First-principles data

Mg3IrO6 in R-3 / r²SCAN / elastic constant (C15) 18.1 GPa